Simulation summary

Formula; Symmetry; Method; Result
V3Rh3Ir2; Immm, no. 71; DFT-r2SCAN; "imaginary part of the interband dielectric function at 0.5 eV 92; imaginary part of the interband dielectric function at 0.75 eV 61; imaginary part of the interband dielectric function at 1 eV 56; imaginary part of the interband dielectric function at 1.25 eV 49; imaginary part of the interband dielectric function at 1.5 eV 50; imaginary part of the interband dielectric function at 2 eV 48"
MgTiIn2; P4/mmm; DFT-r2SCAN; "imaginary part of the interband dielectric function at 0.5 eV 15; imaginary part of the interband dielectric function at 0.75 eV 26; imaginary part of the interband dielectric function at 1 eV 32; imaginary part of the interband dielectric function at 1.25 eV 31; imaginary part of the interband dielectric function at 1.5 eV 31; imaginary part of the interband dielectric function at 2 eV 22"
Ca2Pd4As3; I-4m2, no. 119; DFT-r2SCAN; "imaginary part of the interband dielectric function at 3 eV 8.6; imaginary part of the interband dielectric function at 5 eV 5.0"
GdTcRhSi2; I-4m2, no. 119; DFT-r2SCAN; "imaginary part of the interband dielectric function at 3 eV 10; imaginary part of the interband dielectric function at 5 eV 8.8"
Ca2Sc2Bi2P; I4/mmm, no. 139; r²SCAN+rVV10; "imaginary part of the interband dielectric function at 3 eV 13; imaginary part of the interband dielectric function at 5 eV 6.3"
Zr4ZnAl; I422; DFT-r2SCAN; "imaginary part of the interband dielectric function at 3 eV 12; imaginary part of the interband dielectric function at 5 eV 7.7"
VRuIrZn; F-43m, no. 216; DFT-r2SCAN; "imaginary part of the interband dielectric function at 3 eV 36; imaginary part of the interband dielectric function at 5 eV 9.5"
Sc5Mg2Rh2Ag; P4/mbm, no. 127; DFT-r2SCAN; "imaginary part of the interband dielectric function at 3 eV 10; imaginary part of the interband dielectric function at 5 eV 8.5"
Pt8Zn2Ge; C2/m; DFT-r2SCAN; "imaginary part of the interband dielectric function at 0.5 eV 96; imaginary part of the interband dielectric function at 0.75 eV 60; imaginary part of the interband dielectric function at 1 eV 50; imaginary part of the interband dielectric function at 1.25 eV 37; imaginary part of the interband dielectric function at 1.5 eV 32; imaginary part of the interband dielectric function at 2 eV 24"
Y2Ni5Zn5; Pmmm, no. 47; DFT-r2SCAN; "imaginary part of the interband dielectric function at 3 eV 8.6; imaginary part of the interband dielectric function at 5 eV 5.3"
LaPtAlSi2; I4mm, no. 107; DFT-r2SCAN; "imaginary part of the interband dielectric function at 3 eV 15; imaginary part of the interband dielectric function at 5 eV 7.3"
half-Heusler MnPtSn; -; DFT-r2SCAN; "imaginary part of the interband dielectric function at 0.5 eV 20; imaginary part of the interband dielectric function at 0.75 eV 30; imaginary part of the interband dielectric function at 1 eV 20; imaginary part of the interband dielectric function at 1.25 eV 9.2; imaginary part of the interband dielectric function at 1.5 eV 4.6; imaginary part of the interband dielectric function at 2 eV 3.5"
Zr2Pd2Au; Cmcm, no. 63; DFT-r2SCAN; "imaginary part of the interband dielectric function at 3 eV 12; imaginary part of the interband dielectric function at 5 eV 12"
CrRhAl5; P4/mmm; DFT-r2SCAN; "imaginary part of the interband dielectric function at 0.5 eV 25; imaginary part of the interband dielectric function at 0.75 eV 32; imaginary part of the interband dielectric function at 1 eV 25; imaginary part of the interband dielectric function at 1.25 eV 21; imaginary part of the interband dielectric function at 1.5 eV 23; imaginary part of the interband dielectric function at 2 eV 20"
Mg6AuIn; P-6m2, no. 187; DFT-r2SCAN; "imaginary part of the interband dielectric function at 3 eV 7.8; imaginary part of the interband dielectric function at 5 eV 1.6"
CoIr2Ge4; C2/m, no. 12; DFT-r2SCAN; "imaginary part of the interband dielectric function at 0.5 eV 21; imaginary part of the interband dielectric function at 0.75 eV 16; imaginary part of the interband dielectric function at 1 eV 17; imaginary part of the interband dielectric function at 1.25 eV 14; imaginary part of the interband dielectric function at 1.5 eV 15; imaginary part of the interband dielectric function at 2 eV 16"
Y4MgZn2Al; R-3m; DFT-r2SCAN; "imaginary part of the interband dielectric function at 3 eV 13; imaginary part of the interband dielectric function at 5 eV 4.5"
La4InGa3; R-3m; DFT-r2SCAN; "imaginary part of the interband dielectric function at 0.5 eV 11; imaginary part of the interband dielectric function at 0.75 eV 28; imaginary part of the interband dielectric function at 1 eV 51; imaginary part of the interband dielectric function at 1.25 eV 48; imaginary part of the interband dielectric function at 1.5 eV 40; imaginary part of the interband dielectric function at 2 eV 25"
ZrMoN2; Pnma, no. 62; DFT-r2SCAN; "imaginary part of the interband dielectric function at 0.5 eV 51; imaginary part of the interband dielectric function at 0.75 eV 19; imaginary part of the interband dielectric function at 1 eV 15; imaginary part of the interband dielectric function at 1.25 eV 12; imaginary part of the interband dielectric function at 1.5 eV 11; imaginary part of the interband dielectric function at 2 eV 13"
V6AlSb; Pm-3, no. 200; DFT-r2SCAN; "imaginary part of the interband dielectric function at 0.5 eV 78; imaginary part of the interband dielectric function at 0.75 eV 60; imaginary part of the interband dielectric function at 1 eV 49; imaginary part of the interband dielectric function at 1.25 eV 37; imaginary part of the interband dielectric function at 1.5 eV 31; imaginary part of the interband dielectric function at 2 eV 30"
Tb2Mn3Cu9P7; P-6, no. 174; DFT-r2SCAN; "imaginary part of the interband dielectric function at 0.5 eV 14; imaginary part of the interband dielectric function at 0.75 eV 12; imaginary part of the interband dielectric function at 1 eV 17; imaginary part of the interband dielectric function at 1.25 eV 21; imaginary part of the interband dielectric function at 1.5 eV 24; imaginary part of the interband dielectric function at 2 eV 21"
Zr2Ti2C3; C2/m, no. 12; DFT-r2SCAN; "imaginary part of the interband dielectric function at 0.5 eV 28; imaginary part of the interband dielectric function at 0.75 eV 17; imaginary part of the interband dielectric function at 1 eV 19; imaginary part of the interband dielectric function at 1.25 eV 19; imaginary part of the interband dielectric function at 1.5 eV 16; imaginary part of the interband dielectric function at 2 eV 14"
TmZrSb; I4/mmm, no. 139; DFT-r2SCAN; "imaginary part of the interband dielectric function at 0.5 eV 45; imaginary part of the interband dielectric function at 0.75 eV 40; imaginary part of the interband dielectric function at 1 eV 22; imaginary part of the interband dielectric function at 1.25 eV 15; imaginary part of the interband dielectric function at 1.5 eV 13; imaginary part of the interband dielectric function at 2 eV 13"
Ru4Ga3Sn; P4/mmm, no. 123; DFT-r2SCAN; "imaginary part of the interband dielectric function at 0.5 eV 26; imaginary part of the interband dielectric function at 0.75 eV 8.0; imaginary part of the interband dielectric function at 1 eV 3.8; imaginary part of the interband dielectric function at 1.25 eV 2.2; imaginary part of the interband dielectric function at 1.5 eV 2.5; imaginary part of the interband dielectric function at 2 eV 7.7"
BaGa2Sn3; P6/mmm, no. 191; DFT-r2SCAN; "imaginary part of the interband dielectric function at 3 eV 9.7; imaginary part of the interband dielectric function at 5 eV 3.5"
Mg6NiCu; Amm2, no. 38; DFT-r2SCAN; "imaginary part of the interband dielectric function at 3 eV 7.2; imaginary part of the interband dielectric function at 5 eV 1.9"
Ba2PdZnAl6; R-3m, no. 166; DFT-r2SCAN; "imaginary part of the interband dielectric function at 0.5 eV 39; imaginary part of the interband dielectric function at 0.75 eV 33; imaginary part of the interband dielectric function at 1 eV 22; imaginary part of the interband dielectric function at 1.25 eV 28; imaginary part of the interband dielectric function at 1.5 eV 26; imaginary part of the interband dielectric function at 2 eV 25"
NbNi2Zn; Fm-3m, no. 225; DFT-r2SCAN; "imaginary part of the interband dielectric function at 3 eV 21; imaginary part of the interband dielectric function at 5 eV 7.1"
Hf2Zn; I4/mcm, no. 140; DFT-r2SCAN; "imaginary part of the interband dielectric function at 3 eV 13; imaginary part of the interband dielectric function at 5 eV 5.4"
Sr3Ca12Mg; P4/mmm, no. 123; DFT-r2SCAN; "imaginary part of the interband dielectric function at 0.5 eV 45; imaginary part of the interband dielectric function at 0.75 eV 20; imaginary part of the interband dielectric function at 1 eV 17; imaginary part of the interband dielectric function at 1.25 eV 15; imaginary part of the interband dielectric function at 1.5 eV 9.2; imaginary part of the interband dielectric function at 2 eV 3.7"
Au2PdAl; Fmmm, no. 69; DFT-r2SCAN; "imaginary part of the interband dielectric function at 3 eV 10; imaginary part of the interband dielectric function at 5 eV 6.3"
PdPt4Ag4; I4/mmm; DFT-r2SCAN; "imaginary part of the interband dielectric function at 0.5 eV 73; imaginary part of the interband dielectric function at 0.75 eV 41; imaginary part of the interband dielectric function at 1 eV 33; imaginary part of the interband dielectric function at 1.25 eV 29; imaginary part of the interband dielectric function at 1.5 eV 25; imaginary part of the interband dielectric function at 2 eV 18"